Computed values

crystal, system, theory, average phonon broadening relative to mode frequency at room temperature from the BTE with the r2SCAN functional [%], "relative coherence contribution to the lattice thermal conductivity at room temperature (BTE, r2SCAN) [%]"
huntite-type yttrium aluminium borate, temperature: 300, Boltzmann equation in r2SCAN, 1.0, 6